DFT results

Task: estimate the DFT (PBEsol) result for Mg2CdBN3 (space group P63/mmc) (remark: without LO-TO splitting).
Answer: highest-frequency Γ mode without LO–TO splitting 1754 cm-1

Task: estimate the r2SCAN meta-GGA result for InMoO₄F (space group C2/m, #12).
Answer: Mo–O nearest-neighbor distance 1.76 Å and In–F nearest-neighbor distance 2.10 Å

Task: estimate the r2SCAN+rVV10 result for C17H13BrN4O2S (space group P-1).
Answer: density-of-states mass of conduction electrons 5.4 m_e, effective density of states for electrons at T = 300 K 3.1e+20 per cm³, spacing of the two lowest CBs 0.20 eV, hole effective mass m_h* 9.6 m_e, effective hole mass for density of states calculations 5.9 m_e and effective density of states in the valence band at 300 K 3.6e+20 per cm³

Task: estimate the r2SCAN meta-GGA result for ScNbIr₂Sb₂ (space group Pmn2₁, #31).
Answer: elastic constant C11 262 GPa, elastic constant C12 104 GPa, elastic constant C13 116 GPa, elastic constant C22 258 GPa, elastic constant C23 114 GPa and elastic constant C33 252 GPa

Task: estimate the r2SCAN with HSE06 band edges result for a H interstitial defect (Hᵢ) in In₄Sn₃O₁₂ (space group P1, #1) (in the growth that favours it most).
Answer: defect formation enthalpy with the Fermi energy at midgap -0.67 eV

Q: What does r2SCAN+rVV10 shifted to the HSE06 gap give for K₂PaSb₂Se₆ (space group C2/m, #12)?
A: The refractive index in the long-wavelength limit is 2.61, the optical dielectric constant is 6.84, the refractive index n (λ = 589 nm) is 2.85, the zero-frequency electronic birefringence Δn(0) is 0.357, the birefringence Δn at 589 nm is 0.502 and the energy at which direct absorption first reaches 1 per micrometre is 2.25 eV.

Q: What does r2SCAN with HSE06 band edges give for an Al antisite on the Nb site (AlNb) in BaAlNbO₅ (space group C2/c, #15)?
A: The free-to-bound emission linewidth at 300 K (electron capture in charge state -1) is 0.70 eV.

Q: What does r2SCAN meta-GGA give for CrIr (space group Cmmm, #65)?
A: The V_zz(Cr) is 0.41 ×10²¹ V/m², the η of the EFG at Cr is 0.35, the magnitude of the Cr quadrupole coupling constant is 1.49 MHz and the position of the highest-frequency peak in the chromium NQR spectrum is 0.761 MHz.

Task: estimate the PET-OMat-S (machine-learned potential) result for Pb₅CdSn₂S₈ (space group Cm, #8).
Answer: mean atomic volume 25.9 Å³/atom

Q: What does r2SCAN meta-GGA give for Bi₃SiO₇ (space group P6₃, #173)?
A: The V_zz(Bi) is -23.8 ×10²¹ V/m², the η of the EFG at Bi is 0.81, the magnitude of the Bi quadrupole coupling constant is 243 MHz, the position of the highest-frequency peak in the bismuth NQR spectrum is 38.2 MHz, the V_zz(Si) is -1.38 ×10²¹ V/m² and the η of the EFG at Si is 0.00.

Q: What does r2SCAN meta-GGA give for Ca2RhIr3Ge4 (space group P-4m2)?
A: The Ir–Ge nearest-neighbor distance is 2.46 Å, the Rh–Ge nearest-neighbor distance is 2.47 Å and the Ca–Ir nearest-neighbor distance is 3.22 Å.

Task: estimate the r2SCAN meta-GGA result for YScIn₂ (space group Fm3̄m, #225).
Answer: reflectance (λ = 450 nm) 59 %, reflectance (λ = 550 nm) 57 %, reflectance (λ = 633 nm) 57 % and reflectance (λ = 650 nm) 57 %

Q: What does r2SCAN meta-GGA give for Ta4Co5Sb5 (space group I-4)?
A: The mean atomic volume is 18.1 Å³/atom.

Task: estimate the r2SCAN+rVV10 result for aurivilliusite (Hg₂OI) (at 300 K).
Answer: median heat-carrier speed in the least thermally conductive direction 0.66 km/s and median phonon lifetime (heat-carrying modes, minimum-κ direction) 6.7 ps

Q: What does BEEF-vdW give for AgIn3Sb3 (space group I4mm) (at 6 GPa)?
A: The density of states within about 0.2 eV of the Fermi energy is 0.505 states/eV per atom.

Task: estimate the r2SCAN meta-GGA result for YPd2F8 (space group C2/m).
Answer: plasma frequency ω_p 1.78 eV, Fermi-surface rms average of v_F 4.07 ×10⁵ m/s, ρ_0 × λ 62.9 ×10⁻¹⁶ Ω m², minimum plasma energy ħω_p 0.04 eV, Drude plasma energy (maximum over directions) 3.08 eV and figure of merit ρλ along the optimal transport axis 21.0 ×10⁻¹⁶ Ω m²

Q: What does r2SCAN with spin–orbit coupling give for electron carriers in MgSb₄Se₇ (space group C2/m, #12) (remark: The undoped crystal's own electrons and holes change the coefficient by 10 μV/K or more up to 10¹⁸ per cm³ at 600 K and up to 10¹⁹ at 900 K, and the second set's often at heavier doping and lower temperature too. Those values hang on the gap, and on giving electrons and holes the same relaxation time. r2SCAN usually makes a gap too narrow. HSE06 gives these bands a gap of 0.57 eV)?
A: The Seebeck coefficient at 600 K and a carrier concentration of 1e+18 cm⁻³ is -340 μV K⁻¹, the Seebeck coefficient at 600 K and a carrier concentration of 1e+19 cm⁻³ is -220 μV K⁻¹ and the Seebeck coefficient at 600 K and a carrier concentration of 1e+20 cm⁻³ is -94 μV K⁻¹.

Q: What does DSH give for MgCd₂S₂Te (space group P3m1, #156) (+1.5% biaxial strain in the (0001) plane)?
A: The theoretical E_g is 1.57 eV.

Task: estimate the r2SCAN+rVV10 result for hexagonal scandium oxysulfide (0001)/rhombohedral bismuth selenide (0001).
Answer: ideal work of separation (W_sep) 0.278 J/m2, closest atomic contact across the interface 3.06 Å and interface dipole potential -0.120 eV

Task: estimate the PBEsol+DMFT at 600 K with a fixed double counting, paramagnetic result for LaFe₂CAs (space group Cmcm, #63) (double counting: fixed, bands: pbesol, kelvin: 600).
Answer: DMFT gap in the paramagnetic phase 0.0 eV, effective mass enhancement from dynamical mean-field theory 1.90, linear specific-heat coefficient γ (DMFT, per f.u.) 17.2 mJ/(mol K²), largest screened local moment along one axis from paramagnetic DMFT 0.70 μB and largest unscreened (instantaneous) local moment along one axis within DMFT 1.94 μB

Q: What does HSE06 hybrid DFT give for TmYH₂Br₄ (space group P6̄m2, #187) (remark: 4f levels left out)?
A: The theoretical E_g^dir is 4.67 eV.

Q: What does r2SCAN+U+rVV10 give for CsRbFe2I8 (space group C2/m)?
A: The number of electrons in occupied 5p states per I atom is 5.5 and the iodine 5p band centre (filled states only, valence band top at zero) is -1.33 eV.

Task: estimate the r2SCAN meta-GGA result for alpha-Hg₂MoO₄.
Answer: theoretical Kane parameter E_p for the transition across the lowest direct bandgap 1.76 eV

Q: What does r2SCAN meta-GGA give for Sr₂InReN₄ (space group P1̄, #2)?
A: The E above hull is 0.0 meV/atom, the cohesive energy E_c is 4.87 eV per atom, the calculated density is 6.05 g/cc and the formation energy per atom including spin-orbit coupling is -0.779 eV per atom.